{"compound": "La2Au6Al", "space_group": "P-3m1, No. 164", "method": "GGA-PBEsol", "lowest ω_opt(Γ) (< 0 if imaginary) [cm^-1]": 43.73}
{"compound": "gamma-MoC", "space_group": "P-6m2", "system": "+2% biaxial strain in the (10-10) plane", "method": "DFT-LDA", "lowest ω_opt(Γ) (< 0 if imaginary) [cm^-1]": 505.2}
{"compound": "RbNaHgF6", "space_group": "P312, No. 149", "system": "cell parameters taken from CsNaHgF6", "method": "GGA-PBEsol", "lowest ω_opt(Γ) (< 0 if imaginary) [cm^-1]": -44.05}
{"compound": "δ-WN", "space_group": "P-6m2", "system": "+5.4% shear strain between [1-100] and [11-20]", "method": "r2SCAN meta-GGA", "lowest ω_opt(Γ) (< 0 if imaginary) [cm^-1]": 435.3}
{"compound": "YPd", "space_group": "Cmcm, No. 63", "system": "-2.4% axial strain in the [010] direction", "method": "HSE06 hybrid DFT", "lowest ω_opt(Γ) (< 0 if imaginary) [cm^-1]": 91.77}
{"compound": "CuInSiS4", "space_group": "I-4, No. 82", "method": "GGA-PBEsol", "lowest ω_opt(Γ) (< 0 if imaginary) [cm^-1]": 83.79, "one-third of the trace of the high-frequency dielectric tensor": 7.226, "isotropically averaged refractive index n(λ → ∞)": 2.688}
{"compound": "VGeAs", "space_group": "I4mm, No. 107", "method": "N12", "lowest ω_opt(Γ) (< 0 if imaginary) [cm^-1]": 168.6}
{"compound": "Mg2CoZn2Cu", "space_group": "C2/m, No. 12", "method": "PET-OMat-S (machine-learned potential)", "lowest ω_opt(Γ) (< 0 if imaginary) [cm^-1]": 84.67}
{"compound": "Mg2HgO3", "space_group": "Cmcm, No. 63", "method": "PET-OMat-S (machine-learned potential)", "lowest ω_opt(Γ) (< 0 if imaginary) [cm^-1]": -65.41}
{"compound": "VPd2", "space_group": "Cmcm, No. 63", "system": "cell parameters taken from VCu2", "method": "r2SCAN meta-GGA", "lowest ω_opt(Γ) (< 0 if imaginary) [cm^-1]": 140.1}
{"compound": "SrLaAg2Pb2", "space_group": "P-3m1, No. 164", "method": "r2SCAN meta-GGA", "lowest ω_opt(Γ) (< 0 if imaginary) [cm^-1]": -28.44}
{"compound": "Al2SeS", "space_group": "P3m1, No. 156", "system": "cell parameters taken from Ga2SeS", "method": "BEEF-vdW", "lowest ω_opt(Γ) (< 0 if imaginary) [cm^-1]": 12.97}